First-principles data

Within r2SCAN+rVV10, δ-AlO(OH) (Pmn21) is found to have a cell volume V of 55.76 Å³ and a number of formula units Z of 2.
TlMn2F5 (Imm2) was studied in r2SCAN+U, where its cell volume V (Z = 2) equals 269.1 Å³ and its volume per atom equals 16.82 Å³.
Within r2SCAN+D3(BJ)-ATM, TiSnO4 (I41md) is found to have a cell volume V (24 atoms) of 269.1 Å³.
Within PET-OMat-S (machine-learned potential), calcite-type TiBO3 (R-3c) is found to have a cell volume V (hexagonal axes) of 288.9 Å³ and a number of atoms in the cell of 30.
VCO3 (R-3c) was studied in GGA-PBE, where its cell volume V (hexagonal axes) equals 296.1 Å³ and its number of atoms in the cell equals 30.
Within GGA-PBEsol, Na10CuAgAs4 (P2/m) is found to have a cell volume V (16 atoms) of 366.8 Å³.
LiAgIn2S4 (I-4) was studied in r²SCAN, where its cell volume V equals 379.8 Å³, its number of atoms in the cell equals 16 and its volume per atom equals 23.73 Å³.
open-framework Si (Si24) (Cmcm) was studied in PET-OMat-S (machine-learned potential), where its cell volume V equals 528.4 Å³ and its number of atoms in the cell equals 24.
PtS (P42/mmc) was studied in MS-PBEl, where its cell volume V (Z = 2) equals 74.23 Å³.
Na2ZrGe2O7 (P-1) was studied in r²SCAN, where its cell volume V equals 322.8 Å³ and its number of formula units Z equals 2.
AuIn3O6 (P-1) was studied in HSE06, where its cell volume V (10 atoms) equals 122.8 Å³.
NaLiTe (P4/nmm) was studied in r2SCAN+rVV10, where its cell volume V equals 147.4 Å³ and its number of formula units Z equals 2.
TaIrRhCo (P-1) was studied in r²SCAN, where its cell volume V (4 atoms) equals 54.97 Å³.
Within GGA-PBEsol, Ba3ZrPb2O9 (P4/mmm) is found to have a cell volume V (15 atoms) of 229.2 Å³.
Y2Ir3Zn (R-3m) was studied in r²SCAN, where its cell volume V (hexagonal axes) equals 318.9 Å³ and its number of atoms in the cell equals 18.
Ba4Pt (Pm-3m) was studied in r²SCAN, where its cell volume V (5 atoms) equals 259.2 Å³ and its volume per atom equals 51.85 Å³.
TiMo3Ga2C2 (P3m1) was studied in r²SCAN, where its cell volume V equals 105.8 Å³ and its number of atoms in the cell equals 8.
Within r²SCAN, ZrPdAgTl (F-43m) is found to have a cell volume V (Z = 4) of 302.3 Å³.
Mg2HfSnO6 (P4/mmm) was studied in GGA-PBEsol, where its cell volume V (Z = 1) equals 129.3 Å³.
MgHfNi2Bi2 (I-42d) was studied in GGA-PBEsol, where its cell volume V equals 470.2 Å³, its number of formula units Z equals 4 and its volume per atom equals 19.59 Å³.
orthorhombic perovskite CsPbBr3 was studied in GGA-PBE, where its cell volume V equals 838.4 Å³ and its number of atoms in the cell equals 20.
HfZrO4 (P4/mmm) was studied in GGA-PBE, where its cell volume V equals 66.28 Å³ and its number of atoms in the cell equals 6.
Hg2Mn2SeTe3 (P3m1) was studied in r²SCAN, where its cell volume V equals 259.4 Å³ and its number of atoms in the cell equals 8.
Within r²SCAN, BaCuAuP (P4/nmm) is found to have a cell volume V (Z = 2) of 179.0 Å³ and a volume per atom of 22.37 Å³.
Mg3P2 (P-3m1) was studied in PBE+D3, where its cell volume V equals 94.92 Å³ and its number of atoms in the cell equals 5.
LaRh (Cmcm) was studied in r2SCAN+D3, where its cell volume V (Z = 4) equals 184.9 Å³.
Pd4SiGe3 (P21/m) was studied in GGA-PBEsol, where its cell volume V equals 248.1 Å³ and its number of formula units Z equals 2.
Within PET-OMAD-S (machine-learned potential), Al2InGa2As5 (Cm) is found to have a cell volume V of 476.3 Å³ and a number of formula units Z of 2.
Within r²SCAN, PtCu3 (Pm-3m) is found to have a cell volume V of 50.01 Å³, a number of atoms in the cell of 4 and a volume per atom of 12.50 Å³.
Within HISS+SOC, AuCuHgSiS4 (I-4) is found to have a cell volume V (Z = 2) of 325.4 Å³ and a volume per atom of 20.34 Å³.
Within GGA-PBEsol, BaRh3Si2 (P6/mmm) is found to have a cell volume V of 101.7 Å³ and a number of atoms in the cell of 6.
Within r2SCAN+U+rVV10, MnGeTeO6 (Pna21) is found to have a cell volume V of 426.2 Å³, a number of formula units Z of 4 and a volume per atom of 11.84 Å³.